Calculated properties

r²SCAN+rVV10 gives rhombohedral Ba3Pb4Te5Se2 in R-3m, #166 a magnetic moment of 0.00 μB/formula unit.

MGGAC predicts that trigonal Na2MnF6 in P-31m, #162 has a magnetic moment of 3.00 μB/formula unit.

r²SCAN gives tetragonal RbK3Na2Al2H12 in P-4m2, #115 a magnetic moment of 0.00 μB/formula unit.

r²SCAN predicts that cubic BaSn in Pm-3m, #221 has a magnetic moment of 0.00 μB/formula unit.

r²SCAN predicts that tetragonal Sr2FeRhO6 in P4/mmm, #123 has a magnetic moment of 5.65 μB/formula unit.

r²SCAN predicts that orthorhombic ZnMn2O4 (zinc manganite) in Fddd, #70 has a magnetic moment of 0.00 μB/formula unit.

GGA-PBEsol predicts that trigonal MnFePdNi in P3m1, #156 (remark: doubtful) has a magnetic moment of 0.19 μB/formula unit.

r²SCAN gives orthorhombic Y7CdGa16 in Amm2, #38 a magnetic moment of 0.00 μB/formula unit.

GGA-PBE gives tetragonal Sc2Ni2Al in P4/mbm, #127 a magnetic moment of 0.00 μB/formula unit.

HSE06 predicts that tetragonal Co3Ga in I4/mmm, #139 has a magnetic moment of 5.46 μB/formula unit.

r²SCAN+rVV10 gives KBaPS4 in Pnma a magnetic moment of 0.00 μB/formula unit.

PBEsol+SOC predicts that hexagonal Ni3Co in P63/mmc, #194 has a magnetic moment of 3.60 μB/formula unit.

LDA predicts that MnCo2Al in I4/mmm has a magnetic moment of 0.00 μB/formula unit.

r²SCAN+rVV10 gives rhombohedral GdOBr (gadolinium oxybromide) in R-3m, #166 a magnetic moment of 0.00 μB/formula unit.

r²SCAN gives monoclinic Pt2GaGe in P21/m, #11 a magnetic moment of 0.00 μB/formula unit.

r²SCAN+U predicts that triclinic Ba4Mn4SiO3(PO4)(P2O7)3 in P1, #1 (remark: the magnetic order is undecided) has a magnetic moment of 9.00 μB/formula unit.

r²SCAN predicts that orthorhombic YPtSn in Pnma, #62 has a magnetic moment of 0.00 μB/formula unit.

r²SCAN gives alpha-silicon nitride a magnetic moment of 0.00 μB/formula unit.

HSE06 predicts that SNAS (Sr3Al3NbSi2O14) has a magnetic moment of 0.00 μB/formula unit.

HSE06 predicts that hexagonal NpCl3 (neptunium trichloride) in P63/m, #176 (remark: other calculations of this phase find no net moment) has a magnetic moment of 4.0 μB/formula unit.

r²SCAN+rVV10 gives SnS2 in Fd-3m a magnetic moment of 0.00 μB/formula unit.

GGA-PBE gives orthorhombic RbNdZnTe3 in Cmcm, #63 (remark: 4f moments left out) a magnetic moment of 0.00 μB/formula unit.

rev-vdW-DF2 predicts that TiSi2C2Sn in P3m1 has a magnetic moment of 0.21 μB/formula unit.

GGA-PBEsol gives monoclinic FeCoPtNi in P2/m, #10 (remark: another spin order may be lower) a magnetic moment of 5.45 μB/formula unit.